{"formula": "In5Sn", "sg": "#155", "xc": "r2SCAN meta-GGA", "electrons per atom (filled shells, In 5s)": 1.3, "band centre from the Fermi level (filled shells, In 5s) [eV]": -4.43, "electrons per atom (filled shells, In 5p)": 1.7, "band centre from the Fermi level (filled shells, In 5p) [eV]": -3.73, "electrons per atom (filled shells, Sn 5s)": 1.6, "band centre from the Fermi level (filled shells, Sn 5s) [eV]": -6.42}
{"formula": "Ra2AmWO6", "sg": "#225", "xc": "r²SCAN+U", "electrons per atom (filled shells, O 2p)": 4.9, "band centre from the Fermi level (filled shells, O 2p) [eV]": -4.85}
{"formula": "Ni2InSbO6", "sg": "#146", "xc": "r²SCAN+U", "electrons per atom (filled shells, Sb 5s)": 0.7, "band centre from the valence band top (filled shells, Sb 5s) [eV]": -8.23, "electrons per atom (filled shells, Sb 5p)": 1.1, "band centre from the valence band top (filled shells, Sb 5p) [eV]": -4.95, "electrons per atom (filled shells, O 2p)": 5.1, "band centre from the valence band top (filled shells, O 2p) [eV]": -2.90}
{"formula": "CuMnSnSe4", "sg": "#74", "xc": "r2SCAN meta-GGA", "electrons per atom (filled shells, Sn 5p)": 2.0, "electrons per atom (filled shells, Se 4p)": 4.7, "band centre from the Fermi level (filled shells, Se 4p) [eV]": -3.25}